Computed values

According to isotropic Eliashberg theory in r2SCAN, TiV$_4$C$_5$ (titanium vanadium carbide) [R-3m, no. 166] (spin-orbit: if heavy) has a T$_c$ (isotropic Migdal–Eliashberg) of 9.9 K.